Simulation summary

formula; space group; theory; hyperbolic spectral bandwidth Δ(ħω) [eV]; average interband ε₂ between 800 and 2500 nm
rhombohedral YMg3Rh8; R3m, no. 160; DFT (r2SCAN); 0.00; 57
orthorhombic Ba5CaMg6; Immm, no. 71; DFT (r2SCAN); 0.00; 23
tetragonal Ba2RhPt3Ga4; P-4m2, no. 115; DFT (r2SCAN); 0.00; 46
Au4GaSn; C2/m; DFT (r2SCAN); 0.00; 33